First-principles data

wurtzite ZnTe was studied in r2SCAN+rVV10, where its largest longitudinal-mode acousto-optic figure of merit equals 8.13 10⁻¹⁵ s³/kg, its maximum Brillouin figure of merit n⁷p²/(ρv) equals 56.1 10⁻⁹ m² s/kg, its mean refractive index change per unit pressure equals -2.31 10⁻³ per GPa and its largest stress-optical coefficient equals 24.3 per TPa.